Simulation summary

r2SCAN gives cubic double perovskite Ba<sub>2</sub>YBiO<sub>6</sub> a B/G of 1.69, a longitudinal speed of sound of 5.74 km/s, a S-wave velocity V<sub>S</sub> of 3.30 km/s, an average speed of sound of 3.66 km/s, a θ<sub>D</sub> of 433 K and a minimum phonon thermal conductivity of 1.1 W/(m K).
r²SCAN+rVV10 gives WMo2Te4S2 (space group P3m1) a NN W–S separation of 2.46 Å and a NN Mo–Te separation of 2.70 Å.
HSE06 gives orthorhombic copper germanium telluride (space group No. 44) (+0.5% uniaxial strain along [001]) a DOS near E<sub>F</sub> (about ±0.2 eV) of 0.069 states/eV per atom.
r2SCAN gives tetragonal ordered TiNiCuIn<sub>0.5</sub>Al<sub>0.5</sub> (space group No. 115) a 5s orbital population per In atom (occupied states) of 1.2, an In 5s-band center vs. E<sub>F</sub> (occupied states) of -6.84 eV, a 5p orbital population per In atom (occupied states) of 2.9, an In 5p-band center vs. E<sub>F</sub> (occupied states) of -3.30 eV, a 3p orbital population per Al atom (occupied states) of 2.8 and an Al 3p-band center vs. E<sub>F</sub> (occupied states) of -3.39 eV.
r²SCAN+rVV10 gives Ho2NBrCl2 (space group C2/m) (remark: 4f levels left out) an E_above_hull of 3 meV/atom and a volumetric mass density of 6.13 g/cm3.
r²SCAN+rVV10 gives monoclinic MnGeS<sub>4</sub> (space group No. 12) a shear elastic modulus of 26.4 GPa, a Young's modulus of 65.0 GPa, a Poisson's ratio of 0.23, a volumetric mass density of 3.71 g/cm3, a bulk modulus of 27.1 GPa and a universal anisotropy index (5G_V/G<sub>R</sub> + K<sub>V</sub>/K<sub>R</sub> − 6) of 6.9.
r2SCAN gives β-bismuth orthotantalate a C24 of -3.0 GPa, a C25 of -3.8 GPa, a C26 of 4.9 GPa, a C34 of -12.6 GPa, a C35 of 9.3 GPa and a C36 of -8.4 GPa.
LDA gives Ir4NiAu (space group P4/mmm) a wavenumber of the lowest-lying optical phonon at the Brillouin zone centre (negative if imaginary) of 63.03 1/cm.